Simulation summary

Within r2SCAN meta-GGA, NaP (P212121) (at 300 K) is found to have an intragrain lattice thermal conductivity along a for a grain size of 100 nm of 1.2 W/mK, a κL along b in a single 100 nm grain of 0.77 W/mK and a phonon thermal conductivity in the c direction inside one 100 nm grain of 0.80 W/mK.

Within r2SCAN meta-GGA, RhPd5 (P4/mmm) is found to have a Rh-4d N(EF) per eV per Rh atom of 1.08 and a Pd-4d N(EF) per eV per Pd atom of 1.05.

Within r2SCAN meta-GGA, the Ca-In compound Ca5In3 (P-62m) is found to have a bare intraband plasma frequency ħω_p of 3.04 eV, a lowest principal unscreened plasma frequency of 1.67 eV, a lowest plasmon energy of 10.66 eV, a localised surface plasmon Q factor (−ε1/ε2) for 633 nm light of 0.67, a solar absorptivity of the opaque material of 40 % and a light transmittance τv of a 10 nm layer of 44 %.

Within TASK, the Fe-Rh-In compound FeRh2In (P4/mmm) (at a pressure of 9 GPa) is found to have a net spin moment of 1.1 Bohr magnetons per atom.

3R-NbSe2 was studied in r2SCAN+rVV10, where its net spin moment equals 0.3 Bohr magnetons per atom.

strontium lutetium ruthenium oxide (Sr2LuRuO6) (P2_1/c) (T = 600 K) was studied in r2SCAN meta-GGA, where its intragrain lattice thermal conductivity along a for a grain size of 100 nm equals 1.7 W/mK, its κL along b in a single 100 nm grain equals 1.6 W/mK and its phonon thermal conductivity in the c direction inside one 100 nm grain equals 1.7 W/mK.

Within r2SCAN meta-GGA, the Ba-Ag-In compound Ba2AgIn (P2_1/m) is found to have a modulus of elasticity in shear of 9.4 GPa, a modulus of elasticity of 24.9 GPa, a Poisson ratio (ν) of 0.32, a D_calc of 5.29 g/cm3, a K of 23.2 GPa and an elastic anisotropy (universal index) of 0.49.

Within r2SCAN meta-GGA, the Sr-Cu-Zn-Ga compound Sr2CuZn4Ga3 (P-4m2) is found to have a Vzz(Sr) of 1.37 ×10²¹ V/m², a (Vxx − Vyy)/Vzz at the Sr site of 0.77, an abs(CQ) for Sr of 10.1 MHz, a max. NQR freq. (Sr) of 1.60 MHz, a Vzz(Cu) of 3.92 ×10²¹ V/m² and a (Vxx − Vyy)/Vzz at the Cu site of 0.00.